First-principles data

monoclinic AuZn5 (No. 11) by PET-OMAD-S (machine-learned potential) (remark: doubtful: it relaxed to a cell whose proportions differ from the given one's by over 8%) => conventional cell volume 172.2 Å³, number of formula units Z 2